Calculations on rhombohedral Ge2K4O12Si3 (R-3c) with evGW0 yield a computed bandgap energy of 6.42 eV.
Calculations on rhombohedral LiTl4Y3 (R-3m) with DFT (r2SCAN) yield a computed bandgap energy of 0.00 eV.
Calculations on triclinic AsLiNpO6 (P-1) with r2SCAN+U yield a per-atom electron population of the occupied As(4p) states of 1.1, a centroid of the occupied As 4p PDOS (E_VBM = 0) of -4.75 eV, a per-atom electron population of the occupied O(2p) states of 4.7 and a centroid of the occupied O 2p PDOS (E_VBM = 0) of -2.43 eV.
With DFT (r2SCAN), we obtain for Ba3Sc2O6 (I4/mmm) an elastic shear modulus of 49 GPa and an E-modulus of 126 GPa.